{"formula": "CaIrAs", "sg": "Cmcm", "xc": "r2SCAN meta-GGA", "imaginary part of the dielectric constant due to interband transitions at 0.5 eV": 34, "imaginary part of the dielectric constant due to interband transitions at 0.75 eV": 15, "imaginary part of the dielectric constant due to interband transitions at 1 eV": 16, "imaginary part of the dielectric constant due to interband transitions at 1.25 eV": 26, "imaginary part of the dielectric constant due to interband transitions at 1.5 eV": 28, "imaginary part of the dielectric constant due to interband transitions at 2 eV": 19}
{"formula": "hexagonal Ga4 Li1 Mg1", "sg": "No. 187", "xc": "r2SCAN meta-GGA", "imaginary part of the dielectric constant due to interband transitions at 0.5 eV": 13, "imaginary part of the dielectric constant due to interband transitions at 0.75 eV": 5.7, "imaginary part of the dielectric constant due to interband transitions at 1 eV": 4.4, "imaginary part of the dielectric constant due to interband transitions at 1.25 eV": 20, "imaginary part of the dielectric constant due to interband transitions at 1.5 eV": 21, "imaginary part of the dielectric constant due to interband transitions at 2 eV": 23}
{"formula": "Pt6Zn2B", "sg": "Fm-3m", "xc": "r2SCAN meta-GGA", "imaginary part of the dielectric constant due to interband transitions at 0.5 eV": 29, "imaginary part of the dielectric constant due to interband transitions at 0.75 eV": 28, "imaginary part of the dielectric constant due to interband transitions at 1 eV": 23, "imaginary part of the dielectric constant due to interband transitions at 1.25 eV": 39, "imaginary part of the dielectric constant due to interband transitions at 1.5 eV": 52, "imaginary part of the dielectric constant due to interband transitions at 2 eV": 33}
{"formula": "hexagonal Al2 Mg3 Y3 Zn1", "sg": "No. 189", "xc": "r2SCAN meta-GGA", "imaginary part of the dielectric constant due to interband transitions at 3 eV": 8.3, "imaginary part of the dielectric constant due to interband transitions at 5 eV": 6.1}
{"formula": "tetragonal Mo1 Nb2 Ta1", "sg": "No. 139", "xc": "r2SCAN meta-GGA", "imaginary part of the dielectric constant due to interband transitions at 3 eV": 20, "imaginary part of the dielectric constant due to interband transitions at 5 eV": 20}
{"formula": "cubic In4 Ni4 Sr3", "sg": "No. 217", "xc": "r2SCAN meta-GGA", "imaginary part of the dielectric constant due to interband transitions at 0.5 eV": 121, "imaginary part of the dielectric constant due to interband transitions at 0.75 eV": 53, "imaginary part of the dielectric constant due to interband transitions at 1 eV": 23, "imaginary part of the dielectric constant due to interband transitions at 1.25 eV": 17, "imaginary part of the dielectric constant due to interband transitions at 1.5 eV": 16, "imaginary part of the dielectric constant due to interband transitions at 2 eV": 15}
{"formula": "trigonal Nb2 Ru1", "sg": "No. 164", "xc": "r2SCAN meta-GGA", "imaginary part of the dielectric constant due to interband transitions at 3 eV": 23, "imaginary part of the dielectric constant due to interband transitions at 5 eV": 16}
{"formula": "tetragonal Ca2 Ge3 P1 Pt4", "sg": "No. 115", "xc": "r2SCAN meta-GGA", "imaginary part of the dielectric constant due to interband transitions at 3 eV": 6.7, "imaginary part of the dielectric constant due to interband transitions at 5 eV": 6.6}
{"formula": "SrCa2Sn9", "sg": "P4/mmm", "xc": "r2SCAN meta-GGA", "imaginary part of the dielectric constant due to interband transitions at 3 eV": 6.0, "imaginary part of the dielectric constant due to interband transitions at 5 eV": 5.0}
{"formula": "cubic Al1 Co1 Nb6", "sg": "No. 200", "xc": "r2SCAN meta-GGA", "imaginary part of the dielectric constant due to interband transitions at 3 eV": 18, "imaginary part of the dielectric constant due to interband transitions at 5 eV": 11}
{"formula": "tetragonal Cu1 Sb4 Sc2", "sg": "No. 115", "xc": "r2SCAN meta-GGA", "imaginary part of the dielectric constant due to interband transitions at 3 eV": 16, "imaginary part of the dielectric constant due to interband transitions at 5 eV": 6.8}
{"formula": "hexagonal Hf3 Sc1 Ti2", "sg": "No. 189", "xc": "r2SCAN meta-GGA", "imaginary part of the dielectric constant due to interband transitions at 3 eV": 16, "imaginary part of the dielectric constant due to interband transitions at 5 eV": 7.3}
{"formula": "orthorhombic B24 Sr3 Y1", "sg": "No. 47", "xc": "r2SCAN meta-GGA", "imaginary part of the dielectric constant due to interband transitions at 3 eV": 5.2, "imaginary part of the dielectric constant due to interband transitions at 5 eV": 8.5}
{"formula": "monoclinic Ni1 Pd1 Sn1", "sg": "No. 11", "xc": "r2SCAN meta-GGA", "imaginary part of the dielectric constant due to interband transitions at 0.5 eV": 67, "imaginary part of the dielectric constant due to interband transitions at 0.75 eV": 48, "imaginary part of the dielectric constant due to interband transitions at 1 eV": 34, "imaginary part of the dielectric constant due to interband transitions at 1.25 eV": 32, "imaginary part of the dielectric constant due to interband transitions at 1.5 eV": 31, "imaginary part of the dielectric constant due to interband transitions at 2 eV": 18}
{"formula": "orthorhombic Al1 Ni2", "sg": "No. 62", "xc": "r2SCAN meta-GGA", "imaginary part of the dielectric constant due to interband transitions at 0.5 eV": 64, "imaginary part of the dielectric constant due to interband transitions at 0.75 eV": 32, "imaginary part of the dielectric constant due to interband transitions at 1 eV": 24, "imaginary part of the dielectric constant due to interband transitions at 1.25 eV": 20, "imaginary part of the dielectric constant due to interband transitions at 1.5 eV": 17, "imaginary part of the dielectric constant due to interband transitions at 2 eV": 13}
{"formula": "monoclinic Pt5 Sn1", "sg": "No. 12", "xc": "r2SCAN meta-GGA", "imaginary part of the dielectric constant due to interband transitions at 3 eV": 13, "imaginary part of the dielectric constant due to interband transitions at 5 eV": 7.1}